Simulation summary

With DFT-r2SCAN, we obtain for La2 O4 Si1 Te1 (Pbcm) a C11 of 209 GPa, a C12 of 86.8 GPa, a C13 of 64.8 GPa, a C22 of 153 GPa, a C23 of 71.6 GPa and a C33 of 174 GPa.
With DFT-r2SCAN, we obtain for In3 La4 Si1 (Pmm2) a bulk elastic modulus of 53 GPa.
With r²SCAN+rVV10, we obtain for Bi2 Ca3 Li3 Sb1 (P-62m) a ΔE(VB1–VB2) of 0.00 eV.
With SevenNet-l3i5+D3(BJ) (machine-learned potential), we obtain for an ultrathin sheet of antimony trisulfide (P21/m) (2 layers) an energy of cleavage of 0.49 J/m².
With DFT-r2SCAN, we obtain for H6 K1 N3 Sr1 (P21/c) an average volume per atom of 12.0 Å^3/atom.
With r²SCAN+rVV10, we obtain for Ag1 Ce2 Cs1 Se4 (Cmcm) a net magnetization of 0.00 μ_B/atom.
Calculations on amorphous Si69Al31 oxynitride with 65% N with r²SCAN+rVV10 (remark: a learned potential made the glass; this method failed its lab check; its conductivities tend to be low) yield a vibrational thermal conductivity at 600 K in the Allen–Feldman model of 1.67 W m-1 K-1.
With r²SCAN+D3(BJ), we obtain for a Sn atom occupying an In lattice site (Sn_In) in Al1 As1 In1 P1 (Pmn21) (25% Sn) a computed largest eigenvalue gap in the neighborhood of the Fermi level of 1.053 eV and a computed electronic gap between occupied and empty levels of 0.000 eV.
Calculations on Hf1 Sc1 Zn4 (F-43m) with DFT-r2SCAN yield a DOS(EF) (with SOC) of 0.51 per eV per atom and an E_coh with spin-orbit coupling of 2.96 eV atom⁻¹.
Calculations on monolayer phosphorene on VN(100) with r²SCAN+rVV10 yield an unrelaxed separation energy per unit area of 0.823 J/m², an interface distance d of 2.863 Å, a contact work function of 3.804 eV and a shift of the vacuum level caused by the 2D overlayer of 0.517 eV.
With DFT-r2SCAN, we obtain for Ba2 Cu1 Si1 (Amm2) a product of resistivity and electron mean free path along the least favourable axis of 63.9 ×10⁻¹⁶ Ω m².
With r²SCAN+U+rVV10, we obtain for Cl6 Co1 Cs1 Rh1 (C2) a computed E_gap of 2.19 eV.